Computed values

Compound  Symmetry  Method  Result
rhombohedral NpU$_3$Tl$_2$O$_{12}$  R$\bar{3}$m  r²SCAN  distance to the next valence band of its spin 0.03 eV; distance to the valence top of the other spin 1.68 eV
Rb2MgNp3O12  R-3m  r²SCAN  distance to the next valence band of its spin 0.61 eV; distance to the valence top of the other spin 0.50 eV
rhombohedral CrAl$_3$S$_6$  R3  r²SCAN  distance to the next valence band of its spin 0.00 eV
NaFe(SeO4)2  C2/m  r2SCAN+U  distance to the next valence band of its spin 0.11 eV
rhombohedral CrAgSe$_2$  R3m  r²SCAN  distance to the next valence band of its spin 0.00 eV
L21 CrFe$_2$Si  -  r²SCAN  distance to the next valence band of its spin 0.28 eV
monoclinic UY$_2$Tl$_2$S$_6$  C2/m  r2SCAN+rVV10  distance to the next valence band of its spin 0.00 eV
rhombohedral SnIn$_2$MnO$_6$  R$\bar{3}$  r2SCAN+U  distance to the next valence band of its spin 0.00 eV
triclinic Ni$_9$ZnO$_{10}$  P$\bar{1}$  r2SCAN+U  distance to the next valence band of its spin 0.08 eV
triclinic Pu$_2$Cs$_3$Cl$_8$  P$\bar{1}$  r2SCAN+rVV10  distance to the next valence band of its spin 0.40 eV
triclinic NiPS$_4$  P$\bar{1}$  r2SCAN+rVV10  distance to the next valence band of its spin 0.05 eV
monoclinic NbTe$_3$O$_9$  Cc  r²SCAN  distance to the next valence band of its spin 0.88 eV